Calculated properties

* Zr4CoPt (P4/mcc): r²SCAN Co-projected spin moment magnitude from a calculation with spin-orbit coupling 0.43 Bohr magnetons
* Rb2CdPuO6 (Fm-3m): r²SCAN Pu-projected spin moment magnitude from a calculation with spin-orbit coupling 1.12 Bohr magnetons, net μ_spin (SOC) 1.75 μB per formula unit
* HfVFe4 (F-43m): r²SCAN Hf-projected spin moment magnitude from a calculation with spin-orbit coupling 0.42 Bohr magnetons, V-projected spin moment magnitude from a calculation with spin-orbit coupling 2.24 Bohr magnetons, Fe-projected spin moment magnitude from a calculation with spin-orbit coupling 2.45 Bohr magnetons, net μ_spin (SOC) 6.15 μB per formula unit
* AlV2Te4 (Fd-3m): r2SCAN+rVV10 V-projected spin moment magnitude from a calculation with spin-orbit coupling 2.41 Bohr magnetons, net μ_spin (SOC) 5.08 μB per formula unit